Simulation summary

1. FeMnNbTi in F-43m, no. 216: DFT-r2SCAN (remark: metallic, and in good metals electrons carry most of the heat) ratio of bulk modulus to shear modulus 2.03, longitudinal sound velocity v_L 6.83 km/s, S-wave velocity V_S 3.72 km/s, average speed of sound 4.15 km/s, T_Debye 519 K, amorphous limit of the lattice thermal conductivity 1.4 W/m·K